PBE+D3(BJ) run on ReVS2Se2 (P-6m2) finished: cell volume V (6 atoms) = 109.2 Å³, volume per atom = 18.20 Å³
LDA run on AgInI4 (P-3m1) finished: cell volume V = 381.7 Å³, number of formula units Z = 2, volume per atom = 31.81 Å³